Calculated properties

Sr₄Nb₂O₉ (space group P6₃/m), electrons in the conduction band; r2SCAN + spin-orbit coupling; thermopower at 900 K for a doping level of 1e+18 cm⁻³: -766 μV K⁻¹; thermopower at 900 K for a doping level of 1e+19 cm⁻³: -567 μV K⁻¹; thermopower at 900 K for a doping level of 1e+20 cm⁻³: -369 μV K⁻¹; thermopower at 900 K for a doping level of 1e+21 cm⁻³: -172 μV K⁻¹
antiperovskite Er₃AlC, p-type carriers; HSE; thermopower at 900 K for a doping level of 1e+18 cm⁻³: -25 μV K⁻¹; thermopower at 900 K for a doping level of 1e+19 cm⁻³: -24 μV K⁻¹; thermopower at 900 K for a doping level of 1e+20 cm⁻³: -11 μV K⁻¹; thermopower at 900 K for a doping level of 1e+21 cm⁻³: 79 μV K⁻¹
Na₃BiO₃ (space group I4̄3m), p-type carriers; HSE06 + spin-orbit coupling (remark: The holes are so heavy that they may hop rather than move in bands, which the calculation assumes); thermopower at 900 K for a doping level of 1e+18 cm⁻³: 840 μV K⁻¹; thermopower at 900 K for a doping level of 1e+19 cm⁻³: 642 μV K⁻¹; thermopower at 900 K for a doping level of 1e+20 cm⁻³: 443 μV K⁻¹; thermopower at 900 K for a doping level of 1e+21 cm⁻³: 240 μV K⁻¹
SiS2-type BeCl₂, electrons in the conduction band; HSE06 + spin-orbit coupling; thermopower at 900 K for a doping level of 1e+18 cm⁻³: -620 μV K⁻¹; thermopower at 900 K for a doping level of 1e+19 cm⁻³: -424 μV K⁻¹; thermopower at 900 K for a doping level of 1e+20 cm⁻³: -241 μV K⁻¹; thermopower at 900 K for a doping level of 1e+21 cm⁻³: -104 μV K⁻¹